r²SCAN+rVV10 gives the indium gallium selenide InGa3Se4 in P6_3mc (temperature: 600 K) a median speed of the phonons responsible for heat conduction along the hardest heat-flow direction of 1.3 km/s and a median lifetime of heat-carrying phonons along the direction of lowest thermal conductivity of 36 ps.
r2SCAN predicts that NaBa3Y3Si6O20 in Ama2 has an energy above the convex hull of 0.0 meV atom⁻¹, a cohesive energy per atom of 6.51 eV per atom and a density ρ of 4.12 g/cm3.
r2SCAN predicts that the cadmium zinc sulfide CdZn2S3 in Cc has an elastic stiffness constant C44 of 24.7 GPa, an elastic stiffness constant C55 of 23.7 GPa, an elastic stiffness constant C66 of 31.9 GPa, an elastic stiffness constant C15 of 11.5 GPa, an elastic stiffness constant C25 of -10.5 GPa and an elastic stiffness constant C35 of 0.3 GPa.
r2SCAN predicts that Sr5Rh intermetallic in Pmma has an average volume of strontium atoms by Bader partitioning of 40.7 Å3 and an average volume of rhodium atoms by Bader partitioning of 55.5 Å3.